With r2SCAN meta-GGA, we obtain for tetragonal NiPtSi (nickel platinum silicide) (No. 129) a cell volume per atom of 13 Å3/atom. With r²SCAN+rVV10, we obtain for C8H8ClIO (P21/c) a shortest H–O bond length of 0.98 angstrom, a shortest C–H bond length of 1.08 angstrom, a NN C–C separation of 1.39 angstrom, a shortest C–Cl bond length of 1.74 angstrom and a shortest C–I bond length of 2.16 angstrom. Calculations on a substitutional As impurity at the Se site in monoclinic Ba3P2Se8 (No. 14) (at (0.12, 0.55, 0.15) on a 4e lattice site) with DD-RSH-CAM yield an ε(0/-1) − Ev of 1.22 eV and an Ec − ε(0/-1) of 1.23 eV. Calculations on Ba3Al5 (P63/mmc) with r2SCAN meta-GGA yield a critical temperature for superconductivity with Coulomb parameter μ* = 0.10 of 7.2 K and a critical temperature for superconductivity with Coulomb parameter μ* = 0.16 of 4.7 K. With HSE06 hybrid DFT, we obtain for trigonal LiHf2N3 (lithium hafnium nitride) (No. 164) a calculated minimum direct band gap of 3.73 eV and a calculated fundamental gap including spin–orbit effects of 2.87 eV. With r2SCAN meta-GGA, we obtain for tetragonal intermetallic La2Rh3CuAl4 (No. 115) a Cu quadrupolar coupling constant CQ (absolute value) of 16.1 MHz and a highest NQR transition frequency for Cu of 8.07 MHz. With r2SCAN meta-GGA, we obtain for orthorhombic GdCo2Ni2B (gadolinium cobalt nickel boride) (No. 35) a rigidity modulus of 69 GPa and a Young's modulus E of 182 GPa. With r2SCAN meta-GGA, we obtain for monoclinic Li2HgCdF6 (lithium mercury cadmium fluoride) (No. 8) a shortest Li–F bond length of 1.94 angstrom, a shortest Cd–F bond length of 2.14 angstrom and a shortest Hg–F bond length of 2.15 angstrom. Calculations on a substitutional Pr impurity at the Sr site in orthorhombic perovskite strontium zirconate (No. 62) (in the growth environment that most promotes this defect) with r²SCAN with HSE06 band edges (remark: further charges may be stable) yield a defect formation energy at mid-gap of -2.05 eV. Calculations on the Al self-interstitial in triclinic GaAl3O6 (gallium aluminum oxide) (No. 2) with a hydrogen-like model (on r²SCAN's band mass) (remark: a hydrogen-like estimate) yield a position of the defect's donor level below E_CBM of 0.07 eV. With r²SCAN+rVV10, we obtain for VTe (P4/nmm) a B0 of 26 GPa. Calculations on TiZnNi6 (Cmmm) with SevenNet-0 (machine-learned potential) yield a lowest optical phonon frequency at Γ (imaginary shown as negative) of 114.6 cm^-1. With r2SCAN meta-GGA, we obtain for the (105) surface of Ta3Nb2 (I4/mmm) a vacuum work function of 4.7 eV. Calculations on TaNb2Al2 (P4/mbm) with r2SCAN meta-GGA (remark: metallic, and in good metals electrons carry most of the heat) yield a B/G of 1.53, a longitudinal acoustic velocity of 6.28 km/s, a transverse sound velocity of 3.71 km/s, a vm of 4.11 km/s, a T_Debye of 477 K and a minimum lattice thermal conductivity κ_min of 1.2 W m-1 K-1. With r²SCAN+rVV10, we obtain for a substitutional Pd impurity at the Te site (6-fold site) in rhombohedral Te4O9 (No. 148) (on 1 of 8 sublattice sites) a substitutional energy of 5.2 eV. Calculations on the tetragonal intermetallic BaPd2Ag4(1 0 0) surface (No. 139) (film 3.5 angstroms in thickness) with DFT (PBEsol) yield an electronic DOS in a window of about ±0.2 eV centered on the Fermi energy of 0.780 states/eV per atom.